Calculated properties

formula  symmetry  theory  result
V3Mo2Cr4  P-3m1  r²SCAN  volume of the conventional unit cell (9 atoms) 115.9 Å³
Ni3HgC  Pm-3m  GGA-PBE  volume of the conventional unit cell (5 atoms) 58.40 Å³
AcScWO6  P312  SevenNet-0+D3(BJ) (machine-learned potential)  volume of the conventional unit cell 132.1 Å³; number of atoms in the cell 9
ScBiO3  P63/mmc  GGA-PBE  volume of the conventional unit cell 156.0 Å³; number of atoms in the cell 10
SrIn2As2  P63/mmc  revTPSS  volume of the conventional unit cell 283.2 Å³; number of atoms in the cell 10; volume per atom 28.32 Å³
TaCo2B2  I4/mmm  r²SCAN  volume of the conventional unit cell (Z = 2) 94.70 Å³
SrFe2As2  I4/mmm  HSEsol  volume of the conventional unit cell 199.2 Å³; number of formula units Z 2
Ti3W2Al  P4/mmm  HSE06  volume of the conventional unit cell 96.36 Å³; number of atoms in the cell 6; volume per atom 16.06 Å³
Ba3SrHf2S8  C2  r2SCAN+SOC  volume of the conventional unit cell 849.4 Å³; number of formula units Z 2; volume per atom 30.34 Å³
ZnZrO3  R-3c  r2SCAN+rVV10  volume of the conventional unit cell (hexagonal axes, Z = 6) 357.9 Å³; volume per atom 11.93 Å³
BaAgI3  C2/m  PET-OMat-S (machine-learned potential)  volume of the conventional unit cell 855.6 Å³; number of atoms in the cell 20
HfTi3Ga4Sb4  I4mm  r²SCAN  volume of the conventional unit cell 474.8 Å³; number of atoms in the cell 24
Cs2FeO3  Cmcm  r2SCAN+U  volume of the conventional unit cell 538.8 Å³; number of atoms in the cell 24
PbMoSe4  I41/a  r²SCAN  volume of the conventional unit cell (Z = 4) 702.3 Å³; volume per atom 29.26 Å³
double perovskite Rb2NaInF6  -  r²SCAN  volume of the conventional unit cell 648.8 Å³; number of formula units Z 4
Zn16Se15I  Cm  r2SCANh  volume of the conventional unit cell 1510 Å³; number of formula units Z 2; volume per atom 23.60 Å³
MoB  I41/amd  PET-MAD-S 1.6 (machine-learned potential)  volume of the conventional unit cell 164.9 Å³; number of atoms in the cell 16
NbCo2Ag  Fm-3m  LDA  volume of the conventional unit cell 205.7 Å³; number of formula units Z 4
CsRb2Mg3H9  R3m  GGA-PBEsol  volume of the conventional unit cell (hexagonal axes, Z = 3) 684.9 Å³
LaIr2GaSi  I4mm  HSE06  volume of the conventional unit cell (Z = 2) 181.1 Å³; volume per atom 18.11 Å³
CsYLuF7  Amm2  r²SCAN  volume of the conventional unit cell (Z = 2) 345.8 Å³
W4NbMoGe4Si8  Amm2  SevenNet-0 (machine-learned potential)  volume of the conventional unit cell 522.9 Å³; number of atoms in the cell 36
C12H11NO7  P-1  r2SCAN+rVV10  volume of the conventional unit cell (Z = 2) 589.0 Å³
NdAlGe  I41md  r²SCAN  volume of the conventional unit cell 267.0 Å³; number of formula units Z 4
NiCuAl  Cmcm  r²SCAN  volume of the conventional unit cell 140.2 Å³; number of atoms in the cell 12; volume per atom 11.68 Å³
cubic PbHfO3  Pm-3m  GGA-PBEsol  volume of the conventional unit cell 69.83 Å³; number of formula units Z 1; volume per atom 13.97 Å³
Ba2Rh  Cmcm  GGA-PBE  volume of the conventional unit cell (Z = 4) 490.2 Å³
V5ReSi2  P-4m2  r²SCAN  volume of the conventional unit cell (8 atoms) 103.0 Å³
Fe2Ti3Nb(PO4)6  P1  r2SCAN+U  volume of the conventional unit cell 452.2 Å³; number of atoms in the cell 36
NaCl-type PrN  -  r²SCAN  volume of the conventional unit cell (Z = 4) 141.8 Å³
BaAmO3  Imma  r²SCAN  volume of the conventional unit cell 333.8 Å³; number of formula units Z 4; volume per atom 16.69 Å³
ZnRh2In  Fm-3m  r2SCAN+SOC  volume of the conventional unit cell (16 atoms) 238.4 Å³